## defect chalcopyrite manganese thiogallate, (001) in-plane biaxial strain of -3%
DFT-HSE06 results
remark: without LO-TO splitting
highest phonon wavenumber at q = 0 (without LO–TO splitting): 369 cm^-1

## Cs3RbCu2P2 (#6)
DFT-HSE06 results
remark: without LO-TO splitting
highest phonon wavenumber at q = 0 (without LO–TO splitting): 326 cm^-1

## rock-salt calcium telluride (#225), at 1.5 GPa
DFT-r2SCAN results
remark: without LO-TO splitting
highest phonon wavenumber at q = 0 (without LO–TO splitting): 170 cm^-1

## BeCu2SnTe4 (#121)
DFT-r2SCAN results
remark: without LO-TO splitting
highest phonon wavenumber at q = 0 (without LO–TO splitting): 457 cm^-1